Simulation summary

## LaTaO<sub>3</sub>(TeO<sub>3</sub>) (P-1)
r²SCAN shifted to the HSE06 gap results
589 nm refractive index for polarization 33° off the c-axis: 2.08
refractive index for 589 nm light polarised at an angle of 15° to the a-axis: 2.10
real part of the refractive index at 589 nm with the electric field 7° off the b axis: 2.14

## Sr<sub>4</sub>SCl<sub>6</sub> (P4<sub>2</sub>/nmc)
r²SCAN+rVV10 shifted to the HSE06 gap results
ordinary index n<sub>o</sub> at 589 nm (E ⊥ c): 1.76
n<sub>c</sub>(589 nm): 1.75

## LiAg<sub>3</sub>O<sub>2</sub> (Ibam)
r²SCAN shifted to the HSE06 gap results
n<sub>a</sub>(589 nm): 2.68
n<sub>b</sub>(589 nm): 2.78
n<sub>c</sub>(589 nm): 2.77

## Lu<sub>3</sub>TaO<sub>7</sub> (Cmcm)
r²SCAN shifted to the HSE06 gap results
n<sub>a</sub>(589 nm): 2.09
n<sub>b</sub>(589 nm): 2.10
n<sub>c</sub>(589 nm): 2.06

## NaNdTe2 (R-3m)
r²SCAN+rVV10 shifted to the HSE06 gap results
ordinary index n<sub>o</sub> at 589 nm (E ⊥ c): 3.12
n<sub>c</sub>(589 nm): 2.81

## YF<sub>3</sub> (yttrium fluoride) (Cmcm)
r²SCAN shifted to the HSE06 gap results
n<sub>a</sub>(589 nm): 1.60
n<sub>b</sub>(589 nm): 1.55
n<sub>c</sub>(589 nm): 1.58
observed: YF3 (Pnma): refractive index 1.46 (at 2500 nm)

## Ta3SeI4Br3 (P3m1)
r²SCAN+rVV10 shifted to the HSE06 gap results
ordinary index n<sub>o</sub> at 589 nm (E ⊥ c): 2.76
n<sub>c</sub>(589 nm): 2.92

## Tl2HfF6 (P-3m1)
r²SCAN shifted to the HSE06 gap results
ordinary index n<sub>o</sub> at 589 nm (E ⊥ c): 1.77
n<sub>c</sub>(589 nm): 1.74